crystal & symmetry & theory & result \\
\hline
HfGeO4 & P4/mmm & PBEsol & volume of the unit cell 59.66 Å³; number of atoms in the cell 6 \\
Ni$_3$Mn$_5$Zr$_4$ & No. 38 & r2SCAN & volume of the unit cell (Z = 2) 370.1 Å³ \\
ZrAg$_3$Y$_3$Te$_8$ & No. 166 & r2SCAN & volume of the unit cell (hexagonal axes) 1385 Å³; number of formula units Z 3 \\
PbSi$_7$C$_8$ & No. 156 & r2SCAN & volume of the unit cell (Z = 1) 179.2 Å³ \\
NaLi3Si4O10 & C2/m & r²SCAN+rVV10 & volume of the unit cell (36 atoms) 421.2 Å³ \\
Al$_2$B$_4$As$_5$P & No. 8 & HSE06 & volume of the unit cell (Z = 2) 386.4 Å³; volume per atom 16.10 Å³ \\
Al2Si & P4/nmm & PBEsol & volume of the unit cell (6 atoms) 97.40 Å³; volume per atom 16.23 Å³ \\
Mn$_2$Sc & No. 63 & r2SCAN & volume of the unit cell (24 atoms) 401.5 Å³ \\
CuNi$_2$Co & No. 156 & PBEsol & volume of the unit cell (4 atoms) 42.48 Å³ \\
IrLu$_3$La$_6$ & No. 194 & r2SCAN & volume of the unit cell 667.2 Å³; number of atoms in the cell 20 \\
LuYLa$_2$O$_6$ & No. 8 & MACE-MPA-0 (machine-learned potential) & volume of the unit cell 302.8 Å³; number of atoms in the cell 20 \\
Ag$_3$SbSe$_4$ & No. 31 & HSE06 & volume of the unit cell (Z = 2) 447.8 Å³ \\
δ′-Ti$_2$N & No. 141 & r2SCAN & volume of the unit cell (12 atoms) 150.9 Å³ \\
NbTaO$_5$ & No. 12 & SevenNet-l3i5 (machine-learned potential) & volume of the unit cell 400.4 Å³; number of formula units Z 4; volume per atom 14.30 Å³ \\
Lu$_4$Sr$_3$O$_9$ & No. 146 & MACE-MPA-0 (machine-learned potential) & volume of the unit cell (hexagonal axes, Z = 3) 743.2 Å³ \\
LaMn3Ni2 & P6/mmm & r2SCAN & volume of the unit cell 301.5 Å³; number of atoms in the cell 18; volume per atom 16.75 Å³ \\
Al$_2$PAs & No. 156 & PBEsol & volume of the unit cell 86.60 Å³; number of formula units Z 1 \\
lonsdaleite (C) & - & LDA & volume of the unit cell 22.21 Å³; number of atoms in the cell 4; volume per atom 5.553 Å³ \\
Zn$_2$CdMgSe$_4$ & No. 121 & r2SCAN & volume of the unit cell (16 atoms) 400.6 Å³ \\
AlScSi$_2$ & No. 164 & r²SCAN+SOC & volume of the unit cell 142.5 Å³; number of formula units Z 2 \\
Sc3Cu & Cmcm & r2SCAN & volume of the unit cell 341.5 Å³; number of formula units Z 4; volume per atom 21.34 Å³ \\
ScAuBa$_2$O$_6$ & No. 166 & r2SCAN & volume of the unit cell (hexagonal axes) 867.0 Å³; number of formula units Z 6 \\
PtSeTe & No. 156 & PBEsol & volume of the unit cell (3 atoms) 65.50 Å³ \\
LaY2ScP4 & Imma & r2SCAN & volume of the unit cell (Z = 4) 745.3 Å³ \\